When C15 HfCo2 in Fd-3m is calculated with DFT (r2SCAN), the ħω_p (intraband, unscreened) is 3.26 eV, the lowest plasmon frequency is 16.48 eV, the quasi-static Q_LSPR (−ε1/ε2) at 633 nm is 0.05, the αs (opaque sample) is 38 %, the T_lum (film thickness 10 nm) is 15 % and the interband ε2 averaged over 800–2500 nm is 46. We ran DFT (r2SCAN) on Sc3Ru3GeSi2 in P-62m and found that its ħω_p (intraband, unscreened) is 2.68 eV, its lowest bare plasma energy over all polarisations is 0.87 eV, its lowest plasmon frequency is 19.06 eV, its αs (opaque sample) is 46 %, its T_lum (film thickness 10 nm) is 26 % and its energy width ΔE of the hyperbolic window is 0.19 eV. When Sc3PdGa3 in C2/m is calculated with DFT (r2SCAN), the ħω_p (intraband, unscreened) is 2.82 eV, the lowest bare plasma energy over all polarisations is 1.82 eV, the lowest plasmon frequency is 14.03 eV, the quasi-static Q_LSPR (−ε1/ε2) at 633 nm is 0.19, the αs (opaque sample) is 44 % and the T_lum (film thickness 10 nm) is 34 %. When Mg2Pd3In in P-3m1 is calculated with DFT (r2SCAN), the ħω_p (intraband, unscreened) is 6.87 eV, the lowest bare plasma energy over all polarisations is 6.48 eV, the lowest plasmon frequency is 11.82 eV, the quasi-static Q_LSPR (−ε1/ε2) at 633 nm is 1.8, the αs (opaque sample) is 24 % and the T_lum (film thickness 10 nm) is 55 %. We ran DFT (r2SCAN) on Y3Rh9Zn3Si2 in P-62m and found that its ħω_p (intraband, unscreened) is 2.85 eV, its lowest plasmon frequency is 14.26 eV, its quasi-static Q_LSPR (−ε1/ε2) at 633 nm is 0.04, its αs (opaque sample) is 42 %, its T_lum (film thickness 10 nm) is 25 % and its energy width ΔE of the hyperbolic window is 0.00 eV. We ran DFT (r2SCAN) on NiRhPt in I4mm and found that its ħω_p (intraband, unscreened) is 6.87 eV, its lowest bare plasma energy over all polarisations is 5.78 eV, its lowest plasmon frequency is 23.47 eV, its quasi-static Q_LSPR (−ε1/ε2) at 633 nm is 0.68, its αs (opaque sample) is 24 % and its T_lum (film thickness 10 nm) is 15 %. When BaCu2Zn3 in Cmcm is calculated with DFT (r2SCAN), the ħω_p (intraband, unscreened) is 3.95 eV, the lowest bare plasma energy over all polarisations is 3.60 eV, the lowest plasmon frequency is 10.54 eV, the quasi-static Q_LSPR (−ε1/ε2) at 633 nm is 0.74, the αs (opaque sample) is 32 % and the T_lum (film thickness 10 nm) is 35 %. We ran DFT (r2SCAN) on PtCuGa4 in P4/mmm and found that its ħω_p (intraband, unscreened) is 7.73 eV, its lowest bare plasma energy over all polarisations is 7.52 eV, its lowest plasmon frequency is 14.99 eV, its quasi-static Q_LSPR (−ε1/ε2) at 633 nm is 1.0, its αs (opaque sample) is 25 % and its T_lum (film thickness 10 nm) is 29 %.